Computed values

AlMo14W (P4/mmm, No. 123) by r2SCAN → colour CIELAB (L*) 81, colour CIELAB (a*) 3, colour CIELAB (b*) 1, colour CIELAB (C*) 3
Fe10YGe2 (I4/mmm, No. 139) by r2SCAN → shear modulus 45 GPa, Young's modulus 120 GPa